- CsGaSn2S6 (P1): r2SCAN meta-GGA magnetic moment 0.00 Bohr magnetons per atom
- SrAlF5 (I4/m): r2SCAN meta-GGA magnetic moment 0.00 Bohr magnetons per atom
- BBiMgPd₆ (P4/nmm, #129): r2SCAN meta-GGA V/N 15.5 Å³ per atom
- AlCNb₂ MAX phase: DFT (PBE) V/N 14.6 Å³ per atom
- w-BN: DFT (PBE) C13 58.71 GPa, C33 1015 GPa, C44 330.7 GPa, ν (Hill average) 0.118, HV (empirical estimate) 57.86 GPa, polycrystalline longitudinal sound velocity 16.01 km s⁻¹; vs observed: Knoop hardness = 34 GPa (wurtzite (w-BN)), longitudinal speed of sound = 16000 m/s, or 16 km/s (wurtzite, orientational average, inelastic X-ray scattering); BN (cubic, F-43m): Poisson's ratio = 0.121 (298 K, isotropic aggregate average from single-crystal elastic constants)
- Ca₂F₂O₂ (P3̄m1, #164): r2SCAN meta-GGA mass per unit volume 3.05 g cm⁻³, E_hull (compound itself excluded from the hull) 92 meV atom⁻¹, E_coh per atom 5.05 eV/atom
- tetragonal GeO₂(110), 9.5 Å thick film: DFT-LDA surface electron affinity (EA) 6.83 eV
- LiPt₂Ti (Fm3̄m, #225): r2SCAN meta-GGA flat-surface solar absorptance 38 %, LSPR quality factor −ε′/ε″ (λ = 633 nm) 0.16, R at 633 nm 51 %, visible light transmittance of a film 10 nm thick 29 %, reflectance difference between polarizations at 633 nm 0 points, ωp,mid/ωp,max (principal values) 1
- Al3NP2 (P3m1), -0.8% biaxial strain in the (11-20) plane: PBEsol+D3(BJ) strain energy per atom 1.427 meV atom⁻¹, avg. in-plane stress (+ = tension) -1.764 GPa
- RhNiAl2 (P4/mmm): DFT (PBEsol) Debye temperature from elastic constants 496.3 K
- BaSi₂O₄(OH)₂·2H₂O (P2₁/c, #14): the static χ⁽²⁾, static, by perturbation theory static second-harmonic d coefficient for like polarizations in the most favorable direction 0.00 pm/V, static powder SHG coefficient 0.00 pm/V
- B₂NP (P4̄m2, #115), (001) in-plane biaxial strain of -1.5%, no out-of-plane cell relaxation: MS2 calculated direct band gap 1.669 eV
- CGeSi₂ (R3m, #160), neutral V_{C}, supercell of 28 atoms: DFT (PBE) near-Fermi-level density of states (DOS, window half-width ≈ 0.4 eV) 0.180 states/eV per atom
- BaIO (R3̄m, #166): r2SCAN meta-GGA magnetic moment 0.00 Bohr magnetons per atom
- As₄Na₂SiZn₃ (Pm, #6): r2SCAN meta-GGA V/N 21.2 Å³ per atom
- AgRhS₂ (P3̄m1, #164): r2SCAN meta-GGA E_form -0.39 eV/atom